DFT results

compound	space group	method	result
ordered WRu3Si1.5Ge0.5	I4mm	PET-OMat-S (machine-learned potential)	unit cell volume 326.1 Å³; number of atoms in the cell 24; volume per atom 13.59 Å³
MgAu2Al	P4/mmm	PBEsol	unit cell volume (Z = 1) 65.81 Å³; volume per atom 16.45 Å³
ordered WS0.75Se1.25	Cm	CHGNet 0.3.0+D3(BJ) (machine-learned potential)	unit cell volume (24 atoms) 456.1 Å³
In8Ga2PNAs8	C2	LDA	unit cell volume (40 atoms) 995.6 Å³